r²SCAN+rVV10 predicts that monoclinic C2H16B9N (P2_1) has a hole mass 12° off the bc-plane normal of 3.1 mₑ, a hole mass along the b-axis of 5.0 mₑ and a m* of holes at 12° from the c-axis of 7.7 mₑ. r²SCAN+rVV10 gives monoclinic YIn2AlS6 (C2/c) a hole effective mass along a of 0.70 mₑ, a mh* (⊥ ab plane) of 1.2 mₑ and a hole mass along the b-axis of 4.0 mₑ. r²SCAN+U predicts that orthorhombic CoPt3O6 (Cmmm) has a m*h,∥c of 0.28 mₑ and a hole mass along the b-axis of 34 mₑ. r2SCAN meta-GGA gives monoclinic Ag2TeO4 (C2/c) a hole mass along the b-axis of 4.0 mₑ, a mh* at 24° from [10−1] of 4.5 mₑ and a mh* along [101] of 11 mₑ. r²SCAN+rVV10 gives rhombohedral Ba3As2 (R-3c) an effective hole mass parallel to the ab plane of 1.8 mₑ and a m*h,∥c of 2.0 mₑ. r²SCAN+U predicts that LiNiPO4 (Pnma) has a hole effective mass along a of 3.2 mₑ, a hole mass along the b-axis of 6.6 mₑ and a m*h,∥c of 49 mₑ. r²SCAN+rVV10 gives HgIn2Te2Se2 (P1) a mh* at 9° from [1−11] of 0.21 mₑ, an effective mass of holes at 15° to the a-axis of 0.85 mₑ and a hole effective mass mh* at 21° from the b* axis of 2.8 mₑ. r2SCAN meta-GGA gives KSn2(AsO4)3 (R-3c) an effective hole mass parallel to the ab plane of 2.6 mₑ and a m*h,∥c of 7.6 mₑ. r2SCAN meta-GGA predicts that tetragonal K3GeF7 (P4/mbm) has an effective hole mass parallel to the ab plane of 7.6 mₑ and a m*h,∥c of 17 mₑ. r2SCAN meta-GGA predicts that tetragonal CaMg3SiN4 (I4_1/a) has an effective hole mass parallel to the ab plane of 3.3 mₑ and a m*h,∥c of 5.5 mₑ. r2SCAN meta-GGA gives orthorhombic FrAgF4 (Immm) a hole effective mass along a of 2.3 mₑ and a hole mass along the b-axis of 2.6 mₑ. r²SCAN+rVV10 predicts that Co(C10H8N2)(C2O4) (C2) has a hole mass along the b-axis of 1.7 mₑ.